Within LDA, half-Heusler MnIrSn is found to have a volume of the conventional unit cell (Z = 4) of 215.3 Å³.
SnV$_{2}$O$_{5}$ (space group C2/c) was studied in r²SCAN+U+rVV10, where its volume of the conventional unit cell (160 atoms) equals 1725 Å³ and its volume per atom equals 10.78 Å³.